Computed values

- RbCs2AsF6 [Fm-3m]: DD-r2SCANH calculated bandgap 8.03 eV
- La2Fe3CoSi4 [P-4m2]: DFT-r2SCAN N(E_F) 0.50 per eV per atom
- ScV2Ga4 [I4/mmm]: DFT-r2SCAN linear strain along a (%) per 1% increase in volume 0.30, percent change in lattice parameter c per 1% change in volume 0.41
- RhNi4Mo [C2/m]: DFT-r2SCAN average atomic basin volume of molybdenum from Bader analysis 12.9 Å³, average atomic basin volume of nickel from Bader analysis 10.9 Å³, average atomic basin volume of rhodium from Bader analysis 14.5 Å³
- Fr2PBr5 [I4mm]: r2SCAN+rVV10 calculated smallest direct band-gap energy E_g,dir 2.77 eV, calculated band gap including spin-orbit coupling 2.52 eV, calculated smallest direct gap including spin–orbit coupling (SOC) 2.74 eV
- Sc4La4SeS [C2/m]: SevenNet-l3i5 (machine-learned potential) G_VRH 14.24 GPa, Young's modulus (Voigt–Reuss–Hill average) 38.53 GPa, Poisson's ratio ν_H in the Hill approximation 0.352, polycrystalline longitudinal elastic wave velocity v_l 3.438 km/s, transverse acoustic velocity v_T in polycrystalline form 1.641 km/s, θ_D from the mean sound velocity 184.1 K
- MgZn2TeO6 [C2/c]: DFT-r2SCAN Pugh's ratio B/G 2.76, P-wave velocity V_P 5.38 km/s, transverse acoustic velocity 2.66 km/s, mean sound velocity v_m 2.99 km/s, Debye temperature (Θ_D) 383 K, minimum lattice contribution to the thermal conductivity 1.1 W/mK
- Pb3Si2C3 [Fmm2]: TM enthalpy of formation 0.76 eV per atom
- α-quartz SiO2, +2.4% shear deformation between [11-20] and [0001]: HSE06+BSE exciton binding energy (lowest direct state) 1.234 eV, reflectance R at λ = 589 nm 5.257 %, 589 nm refractive index 1.595; vs observed: unstrained SiO2 (quartz, P3121): refractive index 1.553 (at 589.3 nm, 293 K); unstrained SiO2 (α-quartz, P3121): exciton binding energy 0.6 eV (single crystal, approximate, absorption edge minus first exciton peak)
- Zn5Cu6Ge [P2/m]: DFT-r2SCAN average atomic basin volume of copper from Bader analysis 12.5 Å³, average atomic basin volume of zinc from Bader analysis 12.3 Å³, average atomic basin volume of germanium from Bader analysis 15.6 Å³
- Ga2Se2Te [I41md], -1% biaxial strain in the (100) plane: MS-PBEl calculated smallest valence-to-conduction band gap at the same k-point 2.028 eV
- K2Ag2TiSe4 [C222]: MACE-MPA-0 (machine-learned potential) cell volume per atom 29.2 Å^3/atom
- alpha-TeO2 [P41212], N on O's site: r2SCAN with HSE06 band edges FWHM at 300 K of the luminescence from electron capture by a centre of charge 0 0.58 eV
- ordered Ba0.5Ca0.5Te [R-3m]: r2SCAN+SOC S (undoped, τ ∝ 1/DOS, 900 K) -98 μV K⁻¹
- SrCa2Ag2Ge2 [R-3m]: DFT-r2SCAN N(E_F) 0.12 per eV per atom
- film of LaS(100) on LaSF(001): r2SCAN+rVV10 (remark: this method failed a lab check: work of separation) ideal work of separation (W_sep) 1.35 J/m2
- Gd2SbI2 [P-3m1]: r2SCAN+rVV10 interband contribution to ε_2 at 0.5 eV 0.25, interband contribution to ε_2 at 0.75 eV 1.4, interband contribution to ε_2 at 1 eV 4.3, interband contribution to ε_2 at 1.25 eV 2.0, interband contribution to ε_2 at 1.5 eV 0.72, interband contribution to ε_2 at 2 eV 7.9
- Y6SiTe3Se2 [C2/m]: r2SCAN+rVV10 second-order elastic constant C46 22.4 GPa
- Ca3Tl2Cl8 [C2/m]: DFT-r2SCAN total magnetic moment per atom 0.00 Bohr magnetons per atom
- Cs2BeS2 [P21/c]: r2SCAN+rVV10 shifted to the HSE06 gap E_onset (direct absorption, α = 1/μm) 4.19 eV, calculated absorption threshold measured from the band-gap energy 0.35 eV, E_onset (direct absorption, α = 10/μm) 4.67 eV, α_dir(589 nm) 0.00 per μm, theoretical maximum power conversion efficiency of a 0.5 μm thick solar cell from direct absorption 0.0 %
- AlTi2B2 [Cmmm]: DFT-r2SCAN reflectance (λ = 450 nm) 49 %, reflectance (λ = 550 nm) 45 %, reflectance (λ = 633 nm) 48 %, reflectance (λ = 650 nm) 48 %
- NaCl-type BiSc(111) surface, top layer a half-occupied layer of Sc, then Bi: r2SCAN+rVV10 direction-averaged surface stress (tensile positive) -0.9 N/m
- AgMnVO4 [Pnma]: r2SCAN+U E_above_hull 11 meV per atom, theoretical density 5.26 g/cm³
- Co3FeV12 [Pmmm]: DFT-r2SCAN total magnetic moment per atom 0.00 Bohr magnetons per atom
- Sr2GeSe2S2 [Ama2]: r2SCAN+rVV10 (remark: without LO-TO splitting) highest phonon wavenumber at q = 0 (without LO–TO splitting) 373 cm-1
- TaNbGaC [P63mc], (10-11) surface, ending in Nb over C: DFT-r2SCAN work function Φ 3.54 eV
- gamma-CaP2O6: DFT-r2SCAN (remark: signs depend on the cell's orientation) piezoelectric modulus d11 -3.0 pC/N, piezoelectric modulus d12 0.9 pC/N, piezoelectric modulus d13 1.7 pC/N, piezoelectric modulus d15 -0.5 pC/N, piezoelectric modulus d24 2.8 pC/N, piezoelectric modulus d26 4.3 pC/N
- BaMn2Ti2O7 [Imm2]: r2SCAN+U average Bader charge of Ba 1.62 e, average Bader charge of Mn 1.50 e, average Bader charge of Ti 2.30 e, average Bader charge of O -1.32 e
- BaLa2ZnO5 [I4/mcm], Sr substituting for Ba, 1 in 4: SG4 (remark: doubtful: it includes the strain energy of another functional's geometry) substitution energy 0.28 eV
- Ca2LaTaO6 [R-3]: GAM lowest q = 0 optical phonon frequency ν_opt (minus sign if imaginary) 100.5 cm-1, ε_∞ (isotropic average) 4.356, isotropically averaged refractive index n(λ → ∞) 2.087, n_e − n_o -0.004
- Co12Mo2TaTi [P-6m2], Ti_Mo^0 defect, supercell of 48 atoms: DFT-PBEsol density of states within about 0.4 eV of the Fermi energy 1.070 states/eV per atom
- Ag2PO4 [Fddd], (010) surface, ending in 2 O over Ag: DFT-r2SCAN direction-averaged surface stress (tensile positive) 1.3 N/m